Calculated properties

Boltzmann equation in r2SCAN run on ZnZrNb2O8 in C2/c, temperature: 300 finished: r2SCAN BTE lattice thermal conductivity at 300 K, averaged over x, y and z = 2.50 W m-1 K-1, smallest principal value of the lattice thermal conductivity tensor at 300 K calculated with the r²SCAN functional = 1.63 W m-1 K-1, r2SCAN Boltzmann-transport lattice thermal conductivity anisotropy (highest/lowest direction) at 300 K = 1.99, average phonon linewidth-to-frequency ratio at 300 K from the Boltzmann transport equation with r2SCAN = 3.19 %, off-diagonal fraction κ_OD/κ_L at 300 K (BTE, r2SCAN) = 28.73 %
Boltzmann equation in r2SCAN run on chalcopyrite beryllium silicon nitride, temperature: 300, grain: 20 finished: r2SCAN BTE lattice thermal conductivity at 300 K, averaged over x, y and z = 179.40 W m-1 K-1, minimum principal component of κ_ph(300 K) from the BTE at the r²SCAN level = 166.58 W m-1 K-1, r2SCAN Boltzmann-transport lattice thermal conductivity anisotropy (highest/lowest direction) at 300 K = 1.23, average phonon linewidth-to-frequency ratio at 300 K from the Boltzmann transport equation with r2SCAN = 0.10 %, off-diagonal fraction κ_OD/κ_L at 300 K (BTE, r2SCAN) = 0.00 %, r²SCAN κ_l,avg at T = 300 K and grain size d = 20 nm = 26.7 W m-1 K-1
Boltzmann equation in r2SCAN run on Cu3TaTe2Se2 in Cmm2, temperature: 300 finished: r2SCAN BTE lattice thermal conductivity at 300 K, averaged over x, y and z = 4.20 W m-1 K-1, minimum principal component of κ_ph(300 K) from the BTE at the r²SCAN level = 4.01 W m-1 K-1, r2SCAN Boltzmann-transport lattice thermal conductivity anisotropy (highest/lowest direction) at 300 K = 1.09, average phonon linewidth-to-frequency ratio at 300 K from the Boltzmann transport equation with r2SCAN = 1.63 %, off-diagonal fraction κ_OD/κ_L at 300 K (BTE, r2SCAN) = 1.19 %
Boltzmann equation in r2SCAN run on Au₃ScO₆ in No. 12, temperature: 300 finished: r2SCAN BTE lattice thermal conductivity at 300 K, averaged over x, y and z = 7.21 W m-1 K-1, minimum principal component of κ_ph(300 K) from the BTE at the r²SCAN level = 3.28 W m-1 K-1, r2SCAN Boltzmann-transport lattice thermal conductivity anisotropy (highest/lowest direction) at 300 K = 3.23, average phonon linewidth-to-frequency ratio at 300 K from the Boltzmann transport equation with r2SCAN = 1.74 %, off-diagonal fraction κ_OD/κ_L at 300 K (BTE, r2SCAN) = 4.16 %
Boltzmann equation in r2SCAN run on pyrochlore Y2Ge2O7 in Fd-3m, temperature: 300 finished: r2SCAN BTE lattice thermal conductivity at 300 K, averaged over x, y and z = 7.67 W m-1 K-1, smallest principal value of the lattice thermal conductivity tensor at 300 K calculated with the r²SCAN functional = 7.70 W m-1 K-1, r2SCAN Boltzmann-transport lattice thermal conductivity anisotropy (highest/lowest direction) at 300 K = 1.00, average phonon linewidth-to-frequency ratio at 300 K from the Boltzmann transport equation with r2SCAN = 2.30 %, off-diagonal fraction κ_OD/κ_L at 300 K (BTE, r2SCAN) = 7.67 %
Boltzmann equation in r2SCAN run on TiGeO₄ in No. 109, temperature: 300 finished: r2SCAN BTE lattice thermal conductivity at 300 K, averaged over x, y and z = 7.84 W m-1 K-1, smallest principal value of the lattice thermal conductivity tensor at 300 K calculated with the r²SCAN functional = 7.16 W m-1 K-1, r2SCAN Boltzmann-transport lattice thermal conductivity anisotropy (highest/lowest direction) at 300 K = 1.14, average phonon linewidth-to-frequency ratio at 300 K from the Boltzmann transport equation with r2SCAN = 3.75 %, off-diagonal fraction κ_OD/κ_L at 300 K (BTE, r2SCAN) = 12.71 %
Boltzmann equation in r2SCAN run on PbHfO4 in Cmmm, temperature: 300, grain: 20 finished: r2SCAN BTE lattice thermal conductivity at 300 K, averaged over x, y and z = 21.89 W m-1 K-1, minimum principal component of κ_ph(300 K) from the BTE at the r²SCAN level = 17.10 W m-1 K-1, r2SCAN Boltzmann-transport lattice thermal conductivity anisotropy (highest/lowest direction) at 300 K = 1.67, average phonon linewidth-to-frequency ratio at 300 K from the Boltzmann transport equation with r2SCAN = 1.39 %, off-diagonal fraction κ_OD/κ_L at 300 K (BTE, r2SCAN) = 1.21 %, r²SCAN κ_l,avg at T = 300 K and grain size d = 20 nm = 7.8 W m-1 K-1
Boltzmann equation in r2SCAN+rVV10 run on Rb2KCd7TlIn3Sb13 in Cm, temperature: 300 finished: r2SCAN BTE lattice thermal conductivity at 300 K, averaged over x, y and z = 0.31 W m-1 K-1, minimum principal component of κ_ph(300 K) from the BTE at the r²SCAN level = 0.30 W m-1 K-1, r2SCAN Boltzmann-transport lattice thermal conductivity anisotropy (highest/lowest direction) at 300 K = 1.12, average frequency-normalised phonon broadening at 300 K from r2SCAN including dispersion interactions = 6.5 %
Boltzmann equation in r2SCAN run on AuAlO₂ in No. 166, temperature: 300 finished: r2SCAN BTE lattice thermal conductivity at 300 K, averaged over x, y and z = 38.84 W m-1 K-1, minimum principal component of κ_ph(300 K) from the BTE at the r²SCAN level = 35.34 W m-1 K-1, r2SCAN Boltzmann-transport lattice thermal conductivity anisotropy (highest/lowest direction) at 300 K = 1.15, average phonon linewidth-to-frequency ratio at 300 K from the Boltzmann transport equation with r2SCAN = 0.79 %, off-diagonal fraction κ_OD/κ_L at 300 K (BTE, r2SCAN) = 0.39 %
Boltzmann equation in r2SCAN run on ZnAl₂Si₄P₂S in No. 160, temperature: 300, grain: 20 finished: r2SCAN BTE lattice thermal conductivity at 300 K, averaged over x, y and z = 21.05 W m-1 K-1, minimum principal component of κ_ph(300 K) from the BTE at the r²SCAN level = 9.77 W m-1 K-1, r2SCAN Boltzmann-transport lattice thermal conductivity anisotropy (highest/lowest direction) at 300 K = 2.73, average phonon linewidth-to-frequency ratio at 300 K from the Boltzmann transport equation with r2SCAN = 0.69 %, off-diagonal fraction κ_OD/κ_L at 300 K (BTE, r2SCAN) = 0.64 %, κ_l,avg at T = 300 K and grain size d = 20 nm from r²SCAN Boltzmann transport calculations = 6.17 W m-1 K-1